| Formula | Symmetry | Method | Result |
|---|---|---|---|
| B2 CoAl | Pm-3m | DFT (PBE) | volume of the conventional unit cell 22.95 Å³; number of atoms in the cell 2; volume per atom 11.48 Å³ |
| KGeP | P3m1 | DFT-LDA | conventional cell volume (Z = 1) 71.23 Å³ |
| CaIr₄Ga₄ | P4/mmm | r2SCAN meta-GGA | unit cell volume 147.2 Å³; number of formula units Z 1; volume per atom 16.36 Å³ |
| B1 CaSe | - | DFT (PBE) | unit cell volume (Z = 4) 212.6 Å³ |
| C₃H₁₂GaN | R3m | PET-MAD-S 1.6+D3(BJ) (machine-learned potential) | unit-cell volume (hexagonal axes) 487.1 Å³; number of formula units Z 3 |
| Cr2N | I41/amd | PET-OMat-S (machine-learned potential) | unit cell volume 116.9 Å³; number of formula units Z 4 |
| In₄BP₃Sb₂ | Cm | PET-MAD-S 1.6+D3(BJ) (machine-learned potential) | unit cell volume (20 atoms) 501.8 Å³ |
| zinc-blende AlP | - | DFT (PBEsol) | unit cell volume 164.2 Å³; number of atoms in the cell 8 |